formula & space group & system & functional & remark & result \\
\hline
Tc–amorphous Al2O3 interface & - & - & r2SCAN & a learned potential made the glass & work function of the parted electrode 4.18 eV; unrelaxed work of separation 2.15 J/m² \\
Mg2YLa2 & #166 & - & PBEsol with the coupling to phonons & - & Sommerfeld coefficient γ 13.97 mJ/(mol K²) \\
C9H7ClN2 & #2 & - & r²SCAN+rVV10 & - & hole mass (at 13° from a) 2.2 m_e; hole mass (at 14° from the normal to the ab plane) 4.3 m_e; hole mass (at 22° from the normal to the ac plane) 15 m_e \\
full-Heusler SnNi2Ti & - & Sb_Sn, sublattice concentration 1/8 & LDA & - & density of states within about 0.4 eV of the Fermi level 0.653 states/eV per atom \\